r2SCAN with HSE06 band edges gives an O-site vacancy in Sr2CoTaO6 [Fm-3m, cubic] (in the growth that favours it most) (remark: further charges may be stable) a formation energy for EF in the middle of the band gap of 1.21 eV.

DFT (r2SCAN) predicts that MnRh2Te2Se2 [C2/m, monoclinic] (at 600 K) has a frequency at 50% cumulative lattice thermal conductivity for 100 nm grains of 58 cm^-1 and a frequency at 90% cumulative lattice thermal conductivity for 100 nm grains of 114 cm^-1.

SCAN+rVV10 predicts that ScAl2Si2 [P-3m1] (remark: doubtful: it includes the strain energy of another functional's geometry) has a formation energy per atom of -0.33 eV per atom.

DFT (r2SCAN) predicts that the (10-17) surface of LiLaTe2 [R-3m, rhombohedral] has a surface formation energy of 0.30 J/m2.